CaAuBi2 in I4/mmm
functional: r²SCAN+rVV10
density of states at the Fermi level with spin-orbit coupling: 0.33 per eV per atom

NpPt in Cmcm
functional: r²SCAN
density of states at the Fermi level with spin-orbit coupling: 0.87 per eV per atom

Ba2Pd4PtSb3 in P-4m2, No. 115
functional: r²SCAN
density of states at the Fermi level with spin-orbit coupling: 0.59 per eV per atom

Ba2Au2Ge in C2/m, No. 12
functional: r²SCAN
density of states at the Fermi level with spin-orbit coupling: 0.42 per eV per atom

Au4GaSn5 in Immm
functional: r²SCAN
density of states at the Fermi level with spin-orbit coupling: 0.37 per eV per atom